crystal, symmetry, theory, result
RuNiSi2, P21, vdW-DF-cx, unit cell volume 97.60 Å³; number of atoms in the cell 8; volume per atom 12.20 Å³
cuprite-type Au2O, -, r2SCAN, unit cell volume (6 atoms) 106.0 Å³
Ba2SrZr3O9, P4/mmm, SevenNet-l3i5+D3(BJ) (machine-learned potential), unit cell volume (Z = 1) 224.2 Å³; volume per atom 14.95 Å³
MnZnSi2As4, Pmc21, r2SCAN, unit cell volume (16 atoms) 349.6 Å³